Simulation summary

Calculations on C15H17NO4 (P21) with r2SCAN+rVV10 yield a mean atomic volume of 8.7 Å³ per atom.